Computed values

[LDA] Zr₄CN₃ (No. 47): cell volume (Z = 1) = 93.78 Å³
[GGA-PBEsol] NbRhAl₂ (No. 65): unit-cell volume (8 atoms) = 117.9 Å³
[SCAN] kyawthuite (bismuth antimonate): unit-cell volume (24 atoms) = 312.7 Å³
[r²SCAN] GaInP2 (P3m1): unit cell volume (8 atoms) = 183.8 Å³
[r²SCAN] Ti₄MgCd (No. 65): volume of the conventional unit cell = 219.8 Å³, number of formula units Z = 2, volume per atom = 18.32 Å³
[TM] La₂RuAlO₆ (No. 148): volume of the conventional unit cell (hexagonal axes) = 350.4 Å³, number of formula units Z = 3
[GGA-PBEsol] SrAu₂Se₄ (No. 88): cell volume V (28 atoms) = 705.5 Å³
[PET-OMat-S (machine-learned potential)] MgZnCdHgSe₄ (No. 82): unit cell volume = 443.0 Å³, number of formula units Z = 2, volume per atom = 27.69 Å³